Computed values

TPSS run on B4 Cr1 Fe8 Mn1 Si2 [I4/m, tetragonal] (remark: another spin order may be lower) finished: net magnetisation = 14.94 μB per formula unit
r²SCAN run on Cr1 Mo1 O6 Y2 [P2_1/c, monoclinic] finished: net magnetisation = 0.00 μB per formula unit
r2SCAN+rVV10 run on LiSr3BeAs3 [P21/m] finished: net magnetisation = 0.00 μB per formula unit
GGA-PBEsol run on Al1 Bi1 O6 Te1 [P312, trigonal] finished: net magnetisation = 0.00 μB per formula unit
r2SCAN+U run on Ba4 Fe6 O13 [I-43m, cubic] finished: net magnetisation = 0.00 μB per formula unit
SCAN run on silver subfluoride (Ag2F) [P-3m1, trigonal] finished: net magnetisation = 0.00 μB per formula unit
r²SCAN run on As1 Cu3 Se4 [Pmn2_1, orthorhombic] finished: net magnetisation = 0.00 μB per formula unit
GGA-PBE run on Hf1 Lu1 O6 Ta1 [Pc, monoclinic] finished: net magnetisation = 0.00 μB per formula unit